Computed values

HSE06 hybrid DFT run on Al5Sb3Se3 (Pmm2), silicon replacing aluminum (Si(Al)) (next to 3 Sb and 1 Se), 5% Si-doped finished: calculated widest gap in the density of states around E_F = 1.425 eV, calculated highest occupied to lowest unoccupied eigenvalue gap = 0.000 eV